First-principles data

| compound | space group | case | functional | remark | result |
|---|---|---|---|---|---|
| AuBa₂In | P4/mmm, No. 123 | - | r2SCAN | - | energy above the hull (EAH) 55 meV per atom; cohesive energy of the solid 3.10 eV atom⁻¹; total DOS at the Fermi energy 0.69 per eV per atom; γ_bare 6.52 mJ/(mol K²); mass per unit volume 6.94 g/cm^3; ΔEf with SOC -0.622 eV atom⁻¹ |
| AgIr₁₇Mg₃₆ | P4/mmm, No. 123 | temperature: 300 | self-consistent phonons (a learned potential corrected by r2SCAN, on DFT's structure as the potential relaxed it when warm) | - | vibrational entropy at 300 K from SCPH with an r2SCAN-corrected machine-learning potential 1593 J/(mol K); anharmonicity measure σ^A at 300 K without zero-point motion (SCPH, r2SCAN-corrected potential) 0.19 |
| melt-quenched amorphous ZrWOx (Zr:W = 83:17) | - | - | r2SCAN+rVV10 | a learned potential made the glass | S_vib at T = 300 K 2.31 k_B per atom; zero-point energy 69.7 meV per atom |
| FeGa₂Si | P6₃/mmc, No. 194 | -2.4% biaxial strain in the (0001) plane | PBEsol+DMFT | - | electronic specific heat coefficient 4.320 mJ/(mol K²) |
| Cu3Au-type Ni₃Pt | - | +1.5% biaxial strain in the (001) plane, other dimensions held | PBEsol+DMFT | - | electronic specific heat coefficient 45.48 mJ/(mol K²) |
| B₂Pt₈Zn | C2/m, No. 12 | - | r2SCAN | - | energy above the hull (EAH) 97 meV per atom; cohesive energy of the solid 5.60 eV atom⁻¹; total DOS at the Fermi energy 0.42 per eV per atom; γ_bare 11.0 mJ/(mol K²); mass per unit volume 17.9 g/cm^3; ΔEf with SOC -0.171 eV atom⁻¹ |
| Ce₂Se₆Tl | Immm, No. 71 | - | r2SCAN+rVV10 | - | energy above the hull (EAH) 0.0 meV per atom; cohesive energy of the solid 4.40 eV atom⁻¹; total DOS at the Fermi energy 0.57 per eV per atom; γ_bare 12.06 mJ/(mol K²); mass per unit volume 6.25 g/cm^3; ΔEf with SOC -1.360 eV atom⁻¹ |
| filled skutterudite Ru₄Sb₁₂Sr | - | - | r2SCAN | - | Cp(300 K) 420 J/(mol K); heat capacity per unit mass at 300 K 0.215 J g⁻¹ K⁻¹; electronic part of the specific heat 7 J/(mol K) |
| Y10Mg3Ni | P63/mmc | - | r2SCAN | - | energy above the hull (EAH) 19 meV per atom; cohesive energy of the solid 3.74 eV atom⁻¹; total DOS at the Fermi energy 1.03 per eV per atom; γ_bare 34.0 mJ/(mol K²); mass per unit volume 4.12 g/cm^3 |
| CaCs₂F₄ | I4/mmm, No. 139 | - | r2SCAN | - | vibrational entropy at 50 K 41.3 J/(mol K); vibrational entropy at 100 K 104.3 J/(mol K); vibrational entropy at 200 K 196.7 J/(mol K); vibrational entropy at 298 K 259.0 J/(mol K); vibrational entropy at 600 K 376.6 J/(mol K); vibrational entropy at 1000 K 464.8 J/(mol K) |
| Cr₂PdSe₁₂Ta₄ | C2/m, No. 12 | - | r2SCAN+rVV10 | - | energy above the hull (EAH) 61 meV per atom; cohesive energy of the solid 4.89 eV atom⁻¹; total DOS at the Fermi energy 0.25 per eV per atom; γ_bare 11.2 mJ/(mol K²); mass per unit volume 7.40 g/cm^3; ΔEf with SOC -0.800 eV atom⁻¹ |
| Bi₂Pd₃Sb₂ | C2/m, No. 12 | - | r2SCAN | - | energy above the hull (EAH) 89 meV per atom; cohesive energy of the solid 3.38 eV atom⁻¹; total DOS at the Fermi energy 0.40 per eV per atom; γ_bare 6.51 mJ/(mol K²); mass per unit volume 9.97 g/cm^3; ΔEf with SOC -0.213 eV atom⁻¹ |
| NbNi4Zn | F-43m | - | r2SCAN | - | energy above the hull (EAH) 74 meV per atom; cohesive energy of the solid 4.62 eV atom⁻¹; total DOS at the Fermi energy 0.72 per eV per atom; γ_bare 10.14 mJ/(mol K²); mass per unit volume 9.01 g/cm^3 |
| AlCo₂Sn | I4/mmm, No. 139 | - | PBEsol+DMFT | - | electronic specific heat coefficient 24.220 mJ/(mol K²) |
| O₅Ru₂ | C2/c, No. 15 | - | r2SCAN, harmonic, at constant volume | - | lattice specific heat at 298 K in the harmonic approximation (r2SCAN) 126.7 J/(mol K) |
| AlNNb₃ | Cmcm, No. 63 | - | r2SCAN | - | energy above the hull (EAH) 49 meV per atom; cohesive energy of the solid 6.30 eV atom⁻¹; total DOS at the Fermi energy 0.49 per eV per atom; γ_bare 5.75 mJ/(mol K²); mass per unit volume 7.23 g/cm^3 |
| Ba3Nb16O23 | Cmmm | - | r2SCAN | - | vibrational entropy at 50 K 46 J/(mol K); vibrational entropy at 100 K 193 J/(mol K); vibrational entropy at 200 K 550 J/(mol K); vibrational entropy at 298 K 853 J/(mol K); vibrational entropy at 600 K 1499 J/(mol K); vibrational entropy at 1000 K 2016 J/(mol K) |
| RhAl | P4/mmm | - | PBEsol+DMFT | - | electronic specific heat coefficient 1.180 mJ/(mol K²) |
| Mg2Co5PtB2 | P4/mbm | - | r2SCAN | - | energy above the hull (EAH) 229 meV per atom; cohesive energy of the solid 4.62 eV atom⁻¹; total DOS at the Fermi energy 0.49 per eV per atom; γ_bare 11.6 mJ/(mol K²); mass per unit volume 8.28 g/cm^3; ΔEf with SOC -0.109 eV atom⁻¹ |
| CrSb₂Ti₆ | Amm2, No. 38 | - | PBEsol+DMFT | - | electronic specific heat coefficient 23.742 mJ/(mol K²) |
| Hf₂N₂NbV | Pm, No. 6 | - | PBEsol+DMFT | - | electronic specific heat coefficient 6.006 mJ/(mol K²) |
| Co₃Ni₂Pt | - | (100) film, about 11 Å thick (on the ordered crystal's own axes) | PBEsol+DMFT | - | electronic specific heat coefficient 133.80 mJ/(mol K²) |
| CoNi₂ | I4₁/amd, No. 141 | - | r2SCAN | - | energy above the hull (EAH) 13 meV per atom; cohesive energy of the solid 4.68 eV atom⁻¹; total DOS at the Fermi energy 0.78 per eV per atom; γ_bare 5.55 mJ/(mol K²); mass per unit volume 9.20 g/cm^3 |
| LaNiGa3 | I4mm | -0.75% uniaxial strain along [001] | PBEsol+DMFT | - | electronic specific heat coefficient 5.615 mJ/(mol K²) |